r²SCAN+rVV10 run on Zn3In2Se6 (space group Cm) (remark: with most of the surface rearranged) finished: fractional area of the dominant set of symmetry-equivalent faces on the Wulff polyhedron = 32 %, flatness of the crystal's equilibrium form = 1.07